Calculated properties

* ScRuCuGa (#216): r2SCAN C_abs/V of a small sphere in water (400–700 nm) 16 μm²/μm³, C_abs/V of a small sphere in water (700–1350 nm) 8.0 μm²/μm³